Pd4Cu3SrO12 [Im-3, cubic] / r²SCAN+U / interband threshold energy E_ib 0.49 eV / solar absorptivity of the opaque material 59 % / fraction of daylight transmitted by a 10-nm-thick film 33 % / average imaginary part of the interband relative permittivity (800–2500 nm) 8.5